Calculated properties

Crystal & Space group & Functional & Mean Bader basin volume (Hf) [Å³] & Mean Bader basin volume (Zr) [Å³] & Mean Bader basin volume (Ga) [Å³] \\
\hline
hexagonal Hf3Zr2Ga3 & P6_3/mcm & DFT (r2SCAN) & 18.6 & 15.7 & 23.8 \\